Computed values

With HSE06 hybrid DFT, we obtain for the O(N) defect in C10H10N2S6Zn (C2/c) a (0/+) charge transition level above the VBM of 1.27 eV, a (0/+) charge transition level below the CBM of 2.03 eV, a (-/0) charge transition level above the VBM of 2.48 eV and a (-/0) charge transition level below the CBM of 0.82 eV.